{"formula": "vanadia", "sg": "Cc", "case": "mobile holes (h⁺)", "xc": "HSE06 with spin–orbit coupling", "Seebeck coefficient at 300 K and a carrier concentration of 1e+18 cm⁻³ [uV/K]": 673, "Seebeck coefficient at 300 K and a carrier concentration of 1e+19 cm⁻³ [uV/K]": 475, "Seebeck coefficient at 300 K and a carrier concentration of 1e+20 cm⁻³ [uV/K]": 280, "Seebeck coefficient at 300 K and a carrier concentration of 1e+21 cm⁻³ [uV/K]": 108}
{"formula": "NaSn2(PO4)3", "sg": "R-3", "case": "electrons", "xc": "HSE06 with spin–orbit coupling", "Seebeck coefficient at 300 K and a carrier concentration of 1e+18 cm⁻³ [uV/K]": -403, "Seebeck coefficient at 300 K and a carrier concentration of 1e+19 cm⁻³ [uV/K]": -213, "Seebeck coefficient at 300 K and a carrier concentration of 1e+20 cm⁻³ [uV/K]": -69}
{"formula": "lithium bisulfate", "sg": "P21/c", "case": "free carriers (electrons)", "xc": "r2SCAN with spin–orbit coupling", "Seebeck coefficient at 300 K and a carrier concentration of 1e+18 cm⁻³ [uV/K]": -429, "Seebeck coefficient at 300 K and a carrier concentration of 1e+19 cm⁻³ [uV/K]": -236, "Seebeck coefficient at 300 K and a carrier concentration of 1e+20 cm⁻³ [uV/K]": -81}
{"formula": "Ba3Ge2N2", "sg": "P21/m", "case": "mobile holes (h⁺)", "xc": "r2SCAN with spin–orbit coupling", "remark": "The undoped crystal's own electrons and holes change the coefficient by 10 μV/K or more up to 10²¹ per cm³ at 300 K, up to 10²¹ at 600 K and up to 10²¹ at 900 K, and the second set's often at heavier doping and lower temperature too. Those values, of which some even have their sign reversed, hang on the overlap, and on giving electrons and holes the same relaxation time. r2SCAN can close a real gap. HSE06 gives these bands no gap", "Seebeck coefficient at 300 K and a carrier concentration of 1e+18 cm⁻³ [uV/K]": -6, "Seebeck coefficient at 300 K and a carrier concentration of 1e+19 cm⁻³ [uV/K]": -6, "Seebeck coefficient at 300 K and a carrier concentration of 1e+20 cm⁻³ [uV/K]": -7, "Seebeck coefficient at 300 K and a carrier concentration of 1e+21 cm⁻³ [uV/K]": -11}